DFT results

DFT-r2SCAN gives ordered YGe0.25Si0.75 in Pmm2, #25 a ⟨ε2^inter⟩ (800–2500 nm) of 17.
DFT-r2SCAN predicts that rutile-type palladium(II) fluoride in P4_2/mnm, #136 has an elastic stiffness C11 of 101 GPa, an elastic stiffness C12 of 95.8 GPa, an elastic stiffness C13 of 90.4 GPa, an elastic stiffness C33 of 165 GPa, an elastic stiffness C44 of 18.0 GPa and an elastic stiffness C66 of 81.6 GPa.